Within r²SCAN, hexagonal NaBeAs (sodium beryllium arsenide) (P63/mmc) is found to have an electron mass (in the ab plane) of 0.55 m_e and an electron mass (along c) of 0.61 m_e.

Within r2SCAN+rVV10, trigonal FePd2O6 (iron palladium oxide) (P-31m) is found to have an electron mass (in the ab plane) of 1.4 m_e and an electron mass (along c) of 1.5 m_e.

Within r²SCAN, K3NaTe2O8 (P-3m1) is found to have an electron mass (in the ab plane) of 0.59 m_e and an electron mass (along c) of 0.60 m_e.

triclinic CaCO3 (P-1) was studied in r²SCAN, where its electron mass (at 29° from the normal to the ab plane) equals 1.4 m_e, its electron mass (at 34° from a) equals 1.6 m_e and its electron mass (at 39° from b) equals 2.2 m_e.

Within r²SCAN, FrPbF5 (Imma) is found to have an electron mass (along a) of 0.66 m_e, an electron mass (along c) of 0.98 m_e and an electron mass (along b) of 1.0 m_e.

monoclinic BaTeSe (Cc) was studied in r2SCAN+rVV10, where its electron mass (along b) equals 0.093 m_e, its electron mass (at 3° from a) equals 0.33 m_e and its electron mass (at 3° from the normal to the ab plane) equals 3.9 m_e.

Within r²SCAN, monoclinic Ca3MoO6 (calcium molybdenum oxide) (P21/c) is found to have an electron mass (along b) of 1.1 m_e, an electron mass (at 9° from a) of 1.3 m_e and an electron mass (at 9° from the normal to the ab plane) of 2.2 m_e.

orthorhombic CsAgNpS3 (cesium silver neptunium sulfide) (Cmcm) was studied in r2SCAN+rVV10, where its electron mass (along a) equals 2.9 m_e, its electron mass (along c) equals 3.5 m_e and its electron mass (along b) equals 38 m_e.

Within r2SCAN+rVV10, tetragonal Rb4InSbBr12 (P4/mmm) is found to have an electron mass (in the ab plane) of 0.47 m_e and an electron mass (along c) of 0.52 m_e.

monoclinic ordered AlTeBr0.5Cl0.5 (Cm) was studied in r2SCAN+rVV10, where its electron mass (along b) equals 0.14 m_e, its electron mass (at 17° from c) equals 0.94 m_e and its electron mass (at 17° from the normal to the bc plane) equals 4.8 m_e.

Within r2SCAN+rVV10, orthorhombic RbTlPdBr4 (rubidium thallium palladium bromide) (Pmmm) is found to have an electron mass (along b) of 0.56 m_e, an electron mass (along c) of 0.60 m_e and an electron mass (along a) of 5.5 m_e.

Li3VO4 (Pnma) was studied in r²SCAN, where its electron mass (along c) equals 9.3 m_e and its electron mass (along b) equals 30 m_e.